With r²SCAN, we obtain for LiAcPt2Sn2 (P-3m1) a mean Bader charge (Li) of 0.87 e, a mean Bader charge (Ac) of 1.82 e, a mean Bader charge (Pt) of -1.62 e and a mean Bader charge (Sn) of 0.28 e.
Calculations on P-3m1 PtSe2(0001) on P63/mmc V2AlC(0001) with r2SCAN+rVV10 yield a work of separation of 2.60 J/m², a shortest distance across of 2.37 Å and a contact potential of 0.09 eV.
With r2SCAN+U, we obtain for MgFeGeO4 (Imma) (at 300 K) a cubic forces at classical thermal displacements percent of harmonic of 17, a four phonon percent of heat carrying phonons scattering of 3 and a tunnelling percent of conductivity of 2.
With r2SCAN+rVV10, we obtain for CsGdSeS (P63mc, no. 186) a volume of 30.8 Å³ per atom.
With HSE06, we obtain for Ba8P5H (I-4) a calculated least direct gap of 1.94 eV and a calculated band gap with spin-orbit coupling of 1.89 eV.
Calculations on In4SiS4 (Cc) with r2SCAN and r2SCAN+rVV10 yield a refractive indices for light polarised (at θ = 69° from z and φ = 180° from x) of 3.122, a refractive indices for light polarised (at θ = 21° from z and φ = 0° from x) of 3.286 and a refractive indices for light polarised (along b) of 3.617.
Calculations on Sc9Mg3O2 (P-3m1, no. 164) with r²SCAN yield a net moment of 0.00 μB per atom.
With r2SCAN shifted to the HSE06 gap, we obtain for NaGeO(AsO4) (C2/c) an onset of direct absorption at 1 per μm of 4.71 eV, a calculated onset above band gap of 0.36 eV, an onset of direct absorption at 10 per μm of 5.72 eV, a direct absorption at 589 nm of 0.00 per μm and an efficiency of an ideal solar cell 0.5 μm thick by direct absorption of 0.0 %.
Calculations on Sr2BiF2 (101) (I4/mmm, no. 139) (11.6 Å thin film) with r2SCAN+SOC yield a surface energy of 0.68 J/m².
With PBEsol, we obtain for K2InSbI6 (R3) a calculated smallest direct gap of 0.474 eV.
Calculations on BaMnGe2S6 (C2/c) with r²SCAN yield a mean field temperature of 66 K, a Curie Weiss temperature of -100 K and a magnon bandwidth of 8.6 meV.
Calculations on AgBrCl (P21/m, no. 11) (+1% [010] uniaxial strain) with HSE06+D3(BJ) yield a volume of 25.0 Å³ per atom.
With PBEsol, we obtain for Eu2CdBi2 (Cmc21, no. 36) (remark: without LO-TO splitting) a top optical phonon of 131 cm⁻¹.
With HSE06, we obtain for C29H28O4 (I-4) a calculated band gap of 4.82 eV.
Calculations on BiZnO3 (R3, no. 146) with G0W0@r2SCAN yield a calculated band gap by G0W0 of 1.55 eV.
With r²SCAN, we obtain for Cs2LaBiS4 (P2/m, no. 10) (at the lattice parameters of Cs2LaBiSe4) a mean distance to the nearest neighbour of 3.136 Å and a mean distance from the S site to its 3 nearest neighbours of 2.964 Å.
With r²SCAN, we obtain for a neutral oxygen vacancy defect (VO) in Sr6TaO8 (Fm-3m, no. 225) (lattice site 24e, (x, y, z) = (0.2, 0, 0), at the O-rich chemical potential) a unrelaxed formation energy of 6.75 eV and a change of net moment of -1.1 μB.
Calculations on RbNdTeSe (R3m) with r2SCAN+rVV10 (remark: 4f levels left out) yield an energy above hull of 12 meV/atom, a density of 5.12 g/cm³ and a formation energy with spin-orbit coupling of -1.827 eV/atom.
With HSE06, we obtain for MgFeCl5 (C2/c, no. 15) a sizes of the largest moments within atomic spheres (Fe) of 3.94 μB and a sizes of the largest moments within atomic spheres (Cl) of 0.14 μB.
Calculations on CeSbTe (Pnma, no. 62) with r2SCAN+rVV10 yield an electrons per atom (filled shells, Ce 5d) of 2.1, an electrons per atom (filled shells, Ce 4f) of 1.2, a band centre from the Fermi level (filled shells, Ce 4f) of -0.30 eV, an electrons per atom (filled shells, Sb 5s) of 1.7, a band centre from the Fermi level (filled shells, Sb 5s) of -9.17 eV and an electrons per atom (filled shells, Sb 5p) of 3.3.
With r²SCAN, we obtain for Sr3NF3 (Pm-3m, no. 221) a gap slope with pressure of 13.6 meV/GPa, a calculated gap slope with log volume of -0.88 eV, a calculated least direct gap slope with log volume of -0.88 eV and a hydrostatic bulk modulus of 64.6 GPa.
With r2SCAN+rVV10, we obtain for C3H10N2O5 (Pna21) an energy above hull of 71 meV/atom, a cohesive energy of 4.29 eV/atom and a density of 1.63 g/cm³.
Calculations on Fe(OH)Br (C2/m) with r2SCAN+U+rVV10 yield an electron mass (along b) of 4.9 m_e, an electron mass (at 7° from c) of 6.6 m_e and an electron mass (at 7° from the normal to the bc plane) of 32 m_e.
With r²SCAN, we obtain for Ni2RhS4 (P-1, no. 2) a shear modulus of 54.4 GPa, a Young's modulus of 139 GPa, a Poisson ratio of 0.28, a density of 5.40 g/cm³, a hydrostatic bulk modulus of 97.5 GPa and a universal anisotropy index of 0.75.
Calculations on LuBiO3 (C2/c) with r²SCAN yield an electrons per atom (filled shells, Bi 6p) of 1.4, a band centre from the valence band top (filled shells, Bi 6p) of -3.05 eV, an electrons per atom (filled shells, O 2p) of 5.0 and a band centre from the valence band top (filled shells, O 2p) of -1.99 eV.
With PBEsol, we obtain for Mg4ZnSiAl4 (Pmma, no. 51) (2/2 SL) a density of states within about 0.4 eV of the Fermi level of 0.383 states/eV per atom.
Calculations on holes in BaNiC2 (Amm2, no. 38) with HSE06 with spin–orbit coupling yield a highest power factor over relaxation time (300 K) of 7.4 ×10¹⁰ W/(m K² s), a highest power factor over relaxation time (600 K) of 25 ×10¹⁰ W/(m K² s) and a highest power factor over relaxation time (900 K) of 47 ×10¹⁰ W/(m K² s).
With r2SCAN+rVV10 shifted to the HSE06 gap, we obtain for Pb2PdBr6 (P21/c, no. 14) a refractive index at 589 nm (at 14° from a) of 2.53, a refractive index at 589 nm (along b) of 2.67 and a refractive index at 589 nm (at 14° from c) of 2.74.
With r2SCAN+rVV10, we obtain for CdZnSe2 (Pmn21) a gap slope with pressure of 46.9 meV/GPa, a calculated gap slope with log volume of -2.79 eV, a calculated least direct gap slope with log volume of -2.79 eV and a hydrostatic bulk modulus of 59.6 GPa.
With r2SCAN+rVV10, we obtain for melt-quenched amorphous indium zinc tin oxide (In0.75Zn0.19Sn0.06O1.435) (remark: a learned potential made the glass) a Cahill-Pohl minimum thermal conductivity at 300 K of 0.90 W/(m K), a Cahill-Pohl minimum thermal conductivity at high temperature of 1.0 W/(m K), a longitudinal speed of sound of 5.00 km/s and a transverse speed of sound of 2.48 km/s.
Calculations on Ca2FeN2 (Pnma, no. 62) with r²SCAN yield a mean Bader charge (Ca) of 1.41 e, a mean Bader charge (Fe) of 0.66 e and a mean Bader charge (N) of -1.74 e.
With r2SCAN+D3(BJ), we obtain for ZnAs2F12 (P-1, no. 2) (under an applied pressure of 6 GPa) a longest distance from F to its first shell of neighbours of 2.004 Å and a change in volume of -11.63 %.